First-principles data

compound, symmetry, theory, theoretical E_g^dir − E_g (TASK) [eV]
Al2TiO5, "C2/c, #15", TASK, 0.21